Simulation summary

orthorhombic GeSiZr in Cmcm, spin-orbit: if heavy
functional: r2SCAN meta-GGA
r2SCAN logarithmically averaged phonon energy ħω_log, with the spin-orbit coupling correction if any: 22.4 meV
electron–phonon coupling constant times mean square phonon energy: 140 meV²

monoclinic GeO6Te2 in P21/c, at T = 300 K
functional: r2SCAN meta-GGA
median phonon mean free path for heat conduction: 60 nm
median v_g (heat carriers): 2.3 km s⁻¹
median lifetime of heat-carrying phonons: 22 ps

monoclinic AuNaTe2 in P21/c
functional: r²SCAN+rVV10
V/N: 29 Å^3/atom

tetragonal CaCoF6Fe in P42nm
functional: r²SCAN+U
3d orbital population per Co atom (occupied states): 7.1
barycentre of the filled part of the Co 3d band referenced to the valence band edge E_v: -3.41 eV
3d orbital population per Fe atom (occupied states): 6.1
barycentre of the filled part of the Fe 3d band referenced to the valence band edge E_v: -3.29 eV
2p orbital population per F atom (occupied states): 5.8
barycentre of the filled part of the F 2p band referenced to the valence band edge E_v: -5.10 eV